{"formula": "Yb3TlN", "sg": "Pm-3m", "xc": "r2SCAN", "D(EF) with spin-orbit interaction [per eV per atom]": 3.85}
{"formula": "plutonium antimonide PuSb2", "sg": "Cmce, orthorhombic", "xc": "r²SCAN+rVV10", "D(EF) with spin-orbit interaction [per eV per atom]": 0.52}
{"formula": "lanthanum nickel iridium phosphide La2NiIr3P4", "sg": "P-4m2, tetragonal", "xc": "r2SCAN", "D(EF) with spin-orbit interaction [per eV per atom]": 0.54, "spin-orbit-corrected cohesive energy E_coh [eV atom⁻¹]": 5.59}
{"formula": "Am2OI3", "sg": "C2/m, monoclinic", "xc": "r²SCAN+rVV10", "D(EF) with spin-orbit interaction [per eV per atom]": 0.77}
{"formula": "potassium actinium neptunium oxide K2AcNp3O12", "sg": "R-3m, rhombohedral", "xc": "r2SCAN", "D(EF) with spin-orbit interaction [per eV per atom]": 0.71}
{"formula": "Ba3BiSb2O9", "sg": "P-3m1, trigonal", "xc": "r2SCAN", "D(EF) with spin-orbit interaction [per eV per atom]": 0.21}
{"formula": "Pd3SbO8", "sg": "R-3m, rhombohedral", "xc": "r2SCAN", "D(EF) with spin-orbit interaction [per eV per atom]": 0.29}
{"formula": "intermetallic TaNb2Zn", "sg": "P4/mmm, tetragonal", "xc": "r2SCAN", "D(EF) with spin-orbit interaction [per eV per atom]": 0.85, "spin-orbit-corrected cohesive energy E_coh [eV atom⁻¹]": 5.46}
{"formula": "Ta2GeB", "sg": "P63/mmc, hexagonal", "xc": "r2SCAN", "D(EF) with spin-orbit interaction [per eV per atom]": 0.42}
{"formula": "RhTeS", "sg": "P213", "xc": "r2SCAN", "D(EF) with spin-orbit interaction [per eV per atom]": 0.63}
{"formula": "Ca2Pt3CuGe4", "sg": "P-4m2", "xc": "r2SCAN", "D(EF) with spin-orbit interaction [per eV per atom]": 0.39}
{"formula": "gadolinium copper antimonide GdCuSb2", "sg": "P4/nmm, tetragonal", "xc": "r2SCAN", "D(EF) with spin-orbit interaction [per eV per atom]": 0.29}
{"formula": "Pt2RhSn", "sg": "P4/mmm", "xc": "r2SCAN", "D(EF) with spin-orbit interaction [per eV per atom]": 0.65}
{"formula": "Sc6SbAs2Se3", "sg": "C2/m", "xc": "r2SCAN", "D(EF) with spin-orbit interaction [per eV per atom]": 0.41}
{"formula": "barium rhodium hafnium oxide Ba3Rh2HfO9", "sg": "P-3m1, trigonal", "xc": "r2SCAN", "D(EF) with spin-orbit interaction [per eV per atom]": 0.52}
{"formula": "zirconium indium tin carbide Zr4InSnC2", "sg": "P-6m2, hexagonal", "xc": "r2SCAN", "D(EF) with spin-orbit interaction [per eV per atom]": 0.33}
{"formula": "intermetallic Ta3VRu", "sg": "C2/m, monoclinic", "xc": "r2SCAN", "D(EF) with spin-orbit interaction [per eV per atom]": 0.59, "spin-orbit-corrected cohesive energy E_coh [eV atom⁻¹]": 6.89}
{"formula": "intermetallic Co5RhPt6", "sg": "Immm, orthorhombic", "xc": "r2SCAN", "D(EF) with spin-orbit interaction [per eV per atom]": 0.57, "spin-orbit-corrected cohesive energy E_coh [eV atom⁻¹]": 5.06}
{"formula": "copper tin sulfide Cu5Sn2S7", "sg": "Cc, monoclinic", "xc": "r2SCAN", "D(EF) with spin-orbit interaction [per eV per atom]": 0.38}
{"formula": "intermetallic Mg8Ir2Cu", "sg": "C2/m, monoclinic", "xc": "r2SCAN", "D(EF) with spin-orbit interaction [per eV per atom]": 0.35, "spin-orbit-corrected cohesive energy E_coh [eV atom⁻¹]": 2.97}
{"formula": "intermetallic La3CoSn7", "sg": "Amm2, orthorhombic", "xc": "r2SCAN", "D(EF) with spin-orbit interaction [per eV per atom]": 0.40}
{"formula": "intermetallic CaCu2Sn2", "sg": "C2/m, monoclinic", "xc": "r2SCAN", "D(EF) with spin-orbit interaction [per eV per atom]": 0.34}
{"formula": "Ca5PtAu2", "sg": "Pbam", "xc": "r2SCAN", "D(EF) with spin-orbit interaction [per eV per atom]": 0.49}
{"formula": "intermetallic LaInBi3", "sg": "P21/m, monoclinic", "xc": "r²SCAN+rVV10", "D(EF) with spin-orbit interaction [per eV per atom]": 0.36}